Computed values

When CuMg2InS4 (I-42m) is calculated with r2SCAN meta-GGA, the E_g (r2SCAN, 300 K) is 1.27 eV.